First-principles data

- YCrOSe2 [C2/m]: r2SCAN meta-GGA shear elastic modulus 54.0 GPa, modulus of elasticity in tension 137 GPa, Poisson ratio (ν) 0.27, density 5.94 g/cm3, incompressibility K 100 GPa, universal anisotropy index A^U 0.37
- tetragonal Ta2NbMo3 [P4/mmm]: r2SCAN meta-GGA DOS at the Fermi level 0.56 per eV per atom
- Sc2FeRu5Si2 [P4/mbm]: r2SCAN meta-GGA DOS at the Fermi level 0.59 per eV per atom
- tetragonal Pd5GeSi [P4/mmm]: r2SCAN meta-GGA mean net atomic charge of Pd from Bader analysis -0.29 e, mean net atomic charge of Ge from Bader analysis 0.45 e, mean net atomic charge of Si from Bader analysis 1.00 e
- orthorhombic Ta3FeRu2 [Cmmm]: r2SCAN meta-GGA mean Bader atomic volume of tantalum 14.0 Å3, mean Bader atomic volume of iron 13.4 Å3, mean Bader atomic volume of ruthenium 18.3 Å3
- tetragonal Ca2LaIn9 [P4/mmm]: r2SCAN meta-GGA bare intraband plasma frequency ħω_p 5.86 eV, lowest unscreened intraband plasma energy over electric-field directions 5.50 eV, position of the lowest plasmon resonance 11.62 eV, localized surface plasmon resonance quality factor −ε_1/ε_2 at 633 nm 1.4, α_s (opaque sample) 21 %, daylight transmittance of a 10 nm film 22 %
- triclinic Rb3RuF6 [P-1]: r2SCAN shifted to the HSE06 gap long-wavelength refractive index 1.49, electronic part of the relative permittivity (ε_el) 2.23, index of refraction n for 589 nm light 1.50, long-wavelength refractive-index anisotropy 0.012, double refraction for 589 nm light 0.013, E_onset (direct absorption, α = 1/μm) 7.08 eV
- triclinic WSb2O6 [P-1], native antimony interstitial, growth conditions giving the lowest defect formation energy: r2SCAN with HSE06 band edges (remark: further charges may be stable) defect formation energy at mid-gap -0.03 eV
- cubic Fe4Co3Ni [Im-3m]: r2SCAN meta-GGA density 8.35 g/cm3, energy above the lowest-energy combination of other phases 43 meV per atom, cohesive energy (E_coh) 4.83 eV atom⁻¹, density of states at the Fermi energy 0.77 per eV per atom
- rhombohedral GaGeSe [R-3m]: r2SCAN + spin-orbit coupling (remark: The undoped crystal's own electrons and holes change the coefficient by 10 μV/K or more up to 10¹⁸ per cm³ at 900 K, and the second set's often at heavier doping and lower temperature too. Those values hang on the gap, and on giving electrons and holes the same relaxation time. r2SCAN usually makes a gap too narrow. HSE06 gives these bands a gap of 0.98 eV) Seebeck tensor component S_aa at 600 K without doping -333 μV/K, Seebeck tensor component S_aa at 900 K without doping -230 μV/K, intrinsic Seebeck coefficient along the c axis at 600 K -164 μV/K, intrinsic Seebeck coefficient along the c axis at 900 K -134 μV/K
- rhombohedral PbSnNb2S4 [R-3m], (0001) surface plane: r2SCAN+rVV10 surface energy 0.59 J/m²
- monoclinic Rb3ThPu2Se6 [C2/m]: r2SCAN+rVV10 bulk resistivity times mean free path along the axis where the product is largest 922 ×10⁻¹⁶ Ω m², spin polarisation of the current 100 %